Calculated properties

Compound & Symmetry & Case & Functional & Remark & Result \\
\hline
film of β-NaN3(01-12) on rhombohedral gallium oxide (01-12) & - & - & r²SCAN+rVV10 with HSE06 band edges & - & valence band lineup (NaN3 measured from Ga2O3) 0.45 eV; conduction band lineup (NaN3 measured from Ga2O3) 1.05 eV \\
AlMnSi & I4mm & antimony atom occupying a silicon lattice site & r²SCAN with HSE06 band edges & further charges may be stable & emission FWHM at 300 K for hole capture in charge state 0 0.24 eV \\
AuLaBaSi3 & Fmmm & - & r²SCAN & - & main component Vzz of the EFG tensor at Ba -5.13 ×10²¹ V/m²; Ba-site field-gradient asymmetry parameter 0.90; modulus of the barium nuclear quadrupole coupling e²Qq/h 29.3 MHz; highest-frequency Ba NQR line 16.5 MHz; main component Vzz of the EFG tensor at La -1.62 ×10²¹ V/m²; La-site field-gradient asymmetry parameter 0.02 \\
V16Zn7EuO48 & C2/m & (111) surface & r²SCAN & - & surface formation energy 0.70 J m⁻² \\
Nb5Ta6 & C2/m & - & r²SCAN & - & ħω_p 6.67 eV; vF,rms 4.92 ×10⁵ m/s; product of resistivity and mean free path 5.98 ×10⁻¹⁶ Ω m²; ωp,min 6.50 eV; largest principal plasma frequency 6.94 eV; product of resistivity and electron mean free path along the most favourable axis 5.59 ×10⁻¹⁶ Ω m² \\
AuPd3Ca2 & R-3m & - & r²SCAN & - & imaginary part of the dielectric constant due to interband transitions at 3 eV 9.4; imaginary part of the dielectric constant due to interband transitions at 5 eV 4.5 \\
Fe3As & Pm-3m & - & LDA & doubtful; without LO-TO splitting & ω_max(Γ) 279 cm⁻¹ \\
HfSc4P5 & Immm & - & r²SCAN & - & elastic constant C44 63.7 GPa; elastic constant C55 107 GPa; elastic constant C66 64.0 GPa \\
BiO4I & Pca2_1 & lithium interstitial defect, in equilibrium with the phases into which the crystal would decompose & r²SCAN+rVV10 with HSE06 band edges & further charges may be stable & formation energy in the +1 charge state with the Fermi level at the valence band maximum -0.33 eV \\
PaFeAl2 & Cmcm & - & r²SCAN & - & elastic shear modulus 61 GPa; Young's modulus 154 GPa \\
TaBeGa & P63/mmc & - & r²SCAN & - & ρ 10.72 g/cm^3; formation energy ΔEcp relative to the most competing phases 139 meV atom⁻¹; E_coh per atom 5.05 eV/atom; density of states at the Fermi level 0.19 per eV per atom \\
Ti3O & P312 & at 600 K & r²SCAN & metallic, and in good metals electrons carry most of the heat; the lattice part leaves out scattering by electrons, so may be too high & κ_lat (a axis) 7.2 W m-1 K-1; κL along b 7.2 W m-1 K-1; lattice thermal conductivity along [001] 8.7 W m-1 K-1 \\
Nb3VO10 & Imm2 & - & r²SCAN & - & bulk elastic modulus 112 GPa \\
LaI4 & P-1 & - & rev-vdW-DF2 & - & IP of the freestanding monolayer 6.40 eV; isolated-layer net areal moment density m/A 0 μB per nm²; calculated monolayer Eg,dir − Eg 0.01 eV; calculated band gap shift of the free-standing single layer relative to the bulk 0.15 eV \\
Cd4TeS2Se & Cm & - & PET-OMat-S (machine-learned potential) & - & isotropic aggregate VS 1.729 km/s; Debye temperature from elastic constants 187.4 K \\
TlYB2O6 & R-3 & - & r²SCAN & - & cell volume per atom 11.7 Å3/atom \\
Zr8YN9 & I4/mmm & - & r²SCAN & - & cell volume per atom 12.3 Å3/atom \\
Sn2Al4Y3 & C2/m & - & r²SCAN & - & total DOS at the Fermi energy calculated with SOC 0.34 per eV per atom \\
SnPb3SeTe2S & Pmm2 & +1.6% biaxial strain in the (001) plane, other dimensions held & HSE06 & - & calculated min. direct gap 0.570 eV; strain energy per atom 4.876 meV atom⁻¹; mean in-plane normal stress in the tension-positive convention 1.553 GPa \\
CaMg5Bi4 & P-3m1 & - & LDA & - & heat of formation -0.44 eV/atom \\
Fe2Cs7O8 & P2_1/c & - & r²SCAN+U & - & 5p orbital population per Cs atom (occupied states) 5.9; barycentre of the filled part of the Cs 5p band referenced to the valence band edge Ev -8.57 eV; 3d orbital population per Fe atom (occupied states) 5.8; barycentre of the filled part of the Fe 3d band referenced to the valence band edge Ev -5.08 eV; 2p orbital population per O atom (occupied states) 5.1; barycentre of the filled part of the O 2p band referenced to the valence band edge Ev -2.45 eV \\
CdCeCsSe3 & Cmcm & - & r²SCAN+rVV10 & - & barycentre of the filled part of the Cd 4d band referenced to the valence band edge Ev -9.27 eV; 4p orbital population per Se atom (occupied states) 4.9; barycentre of the filled part of the Se 4p band referenced to the valence band edge Ev -2.70 eV \\
Al2InScN4 & P2/m & - & GGA-PBEsol & - & isotropic aggregate VS 5.130 km/s; Debye temperature from elastic constants 783.7 K \\
amorphous Cu75Zr25 & - & - & r²SCAN & a learned potential made the glass; some cells are partly ordered & harmonic lattice specific heat CV at 500 K 0.347 kJ/(kg K); harmonic lattice specific heat CV at 600 K 0.349 kJ/(kg K) \\
cubic double perovskite WMgBa2O6 & - & magnesium on the barium site & r²SCAN with HSE06 band edges & - & transition level ε(+/0) measured from the VBM 0.66 eV; transition level ε(+/0) measured down from the CBM 3.66 eV \\
Hg3Cs2F8 & C2/m & - & HSE06 & - & calculated minimum direct energy gap 4.00 eV; calculated fundamental gap including spin–orbit effects 3.69 eV; calculated Eg^dir (with SOC) 3.88 eV \\
NiPd3Mn4 & I4/mmm & - & MACE-MPA-0 (machine-learned potential) & doubtful: it relaxed to a cell whose proportions differ from the given one's by over 8% & cell volume per atom 14.6 Å3/atom \\
Sn3CoY & Cmmm & - & r²SCAN & - & total DOS at the Fermi energy calculated with SOC 0.55 per eV per atom \\
Fe2(NH3)10OCl4·8NH3 & P-1 & - & r²SCAN+U+rVV10 & - & B/G 2.58; P-wave velocity VP 4.09 km/s; shear wave velocity 2.07 km/s; average speed of sound 2.32 km/s; Debye temperature 333 K; amorphous limit of the lattice thermal conductivity 1.1 W m-1 K-1 \\
PrRbS2 & R-3m & - & r²SCAN+rVV10 & - & bulk elastic modulus 44 GPa \\
NbTl3Se4 & I-43m & - & r²SCAN+rVV10 & - & m*_DOS (electrons) 5.3 m_e; effective DOS Nc (T = 300 K) 3.1e+20 cm⁻³; energy separation to the next conduction band 0.08 eV; mh* 0.72 m_e; valence band DOS mass 2.8 m_e; NV (300 K) 1.2e+20 cm⁻³ \\
Al2InSc4N7 & R-3m & at 1.5 GPa & HSE06 & - & calculated min. direct gap 2.766 eV \\